Compound  Space group  Theory  Remark  Result
La2Pt3  Fdd2  r²SCAN  -  cell volume 896.0 Å³; number of formula units Z 8
ZnTe  P42/mnm  LDA+U+SOC  -  cell volume (8 atoms) 228.7 Å³
Y2Ni2CGe2  C2/m  BEEF-vdW  -  cell volume 231.5 Å³; number of formula units Z 2
Ta2Ru3Co3  Pmmm  PBE+rVV10L  -  cell volume 106.6 Å³; number of atoms in the cell 8
AgIn  P4/mmm  SevenNet-l3i5 (machine-learned potential)  doubtful: it relaxed to a cell whose proportions differ from the given one's by over 8%  cell volume (2 atoms) 42.55 Å³
YSc2GaN4  Pmm2  r2SCAN+rVV10  -  cell volume 114.9 Å³; number of formula units Z 1
SrHfSe3  Pm-3m  PBEsol  -  cell volume (5 atoms) 137.0 Å³
ZnPo  P63mc  r2SCAN+rVV10  -  cell volume (Z = 2) 124.4 Å³
AlSbO3  Pm-3m  r²SCAN  -  cell volume 51.68 Å³; number of atoms in the cell 5
TiSnO4  P212121  SevenNet-0 (machine-learned potential)  -  cell volume (24 atoms) 292.1 Å³; volume per atom 12.17 Å³
C14H26Mo2N3NaO17  P1  r2SCAN+U+rVV10  -  cell volume (Z = 1) 562.6 Å³; volume per atom 8.930 Å³
Ta3NbCo2  Fmm2  r²SCAN  -  cell volume 367.7 Å³; number of formula units Z 4; volume per atom 15.32 Å³